DFT results

r2SCAN+rVV10 predicts that Hg2GeSiSb4 (space group I-4) has a cell volume V of 487.4 Å³ and a number of formula units Z of 2.
DFT (PBE) predicts that PdNiGe (space group No. 194) has a unit-cell volume of 84.44 Å³ and a number of atoms in the cell of 6.
DFT (r2SCAN) gives Zr2Ge2SbTe (space group No. 51) a volume of the unit cell of 257.8 Å³, a number of atoms in the cell of 12 and a volume per atom of 21.48 Å³.
rVV10 gives AlGaS2 (space group No. 8) a unit cell volume of 539.5 Å³ and a number of formula units Z of 6.
DFT (PBEsol) gives vacancy-ordered double perovskite rubidium hexachlorostannate (space group No. 225) a cell volume (Z = 4) of 1031 Å³.
DFT (r2SCAN) predicts that CoAl7 (space group No. 10) has a conventional cell volume of 117.7 Å³ and a number of formula units Z of 1.
DFT (r2SCAN) gives La2BiO3Br3 (space group No. 59) a conventional cell volume of 400.1 Å³, a number of atoms in the cell of 18 and a volume per atom of 22.23 Å³.
DFT (r2SCAN) gives RbRuClF4 (space group Ima2) a unit cell volume (Z = 4) of 546.6 Å³.
DFT (PBE) gives RuP2 (space group Immm) a volume of the unit cell of 90.20 Å³ and a number of atoms in the cell of 6.
DFT (r2SCAN) gives La4Y3AlO12 (space group P-1) a unit cell volume of 285.0 Å³, a number of atoms in the cell of 20 and a volume per atom of 14.25 Å³.
hybrid DFT (HSE06) gives SrZnO2 (strontium zinc oxide) (space group No. 62) a volume of the conventional unit cell of 220.8 Å³, a number of atoms in the cell of 16 and a volume per atom of 13.80 Å³.
PBE0 predicts that C15 NbCr2 (space group No. 227) has a unit-cell volume of 324.2 Å³, a number of atoms in the cell of 24 and a volume per atom of 13.51 Å³.